Simulation summary

r²SCAN gives dolomite-type SrSn(BO3)2 a mean linear thermal expansion (100 K) of 1.6 ppm/K, a mean linear thermal expansion (200 K) of 3.4 ppm/K, a mean linear thermal expansion (300 K) of 4.5 ppm/K, a mean linear thermal expansion (400 K) of 5.1 ppm/K, a mean linear thermal expansion (500 K) of 5.5 ppm/K and a mean linear thermal expansion (700 K) of 5.9 ppm/K.
HSE06+SOC predicts that AgBi2CuO2Se2 [P-4m2] has a undoped Seebeck coefficient with scattering by density of states (600 K) of -669 μV/K and a undoped Seebeck coefficient with scattering by density of states (900 K) of -442 μV/K.
r²SCAN predicts that Ag2NiGeS4 [P1] has a shear modulus of 17.3 GPa, a Young's modulus of 47.6 GPa, a Poisson ratio of 0.38, a density of 4.74 g/cm³, a hydrostatic bulk modulus of 64.2 GPa and a universal anisotropy index of 1.2.
r²SCAN predicts that BaI2·2H2O [No. 15] has an electrons per atom (filled shells, I 5p) of 5.7 and a band centre from the valence band top (filled shells, I 5p) of -1.04 eV.
r2SCAN+rVV10 gives amorphous Ge22Sb22Te56 (remark: a learned potential made the glass) a density of 5.697 g/cm³, a Young's modulus of 24.479 GPa, a mean coordination of 2.784, a mean bond length of 2.817 Å and a formation energy of 0.032 eV/atom.
LDA gives CHI3 [P63] (at 8 GPa) a hole mass (harmonic mean over directions) of 0.446 m_e.
r2SCAN+U+rVV10 predicts that TlFeScCl6 [No. 5] has an energy above hull of 25 meV/atom, a density of 3.44 g/cm³ and a formation energy with spin-orbit coupling of -1.715 eV/atom.
r²SCAN gives CuPd4Se8 [No. 216] a volume of 21.7 Å³ per atom.